{"formula": "chalcopyrite-type BeSiP2", "case": "(101) surface, outermost layer a half-occupied layer of P, subsurface Be", "xc": "r2SCAN", "avg. surface energy γs [J m⁻²]": 1.40, "empty surface state depth below EC [eV]": 0.53, "directionally averaged mean tensile surface stress f [N/m]": 3.1}
{"formula": "SrPdGe2Si", "sg": "I4mm", "case": "(001) surface, ending in Sr over Si and, on the other side, ending in Pd over 2 Ge", "xc": "r2SCAN", "avg. surface energy γs [J m⁻²]": 1.11, "directionally averaged mean tensile surface stress f [N/m]": 0.2}